DFT results

Within PET-OMat-S (machine-learned potential), K2AgTlI4 (P2/m) is found to have a unit cell volume of 346.4 Å³, a number of formula units Z of 1 and a volume per atom of 43.29 Å³.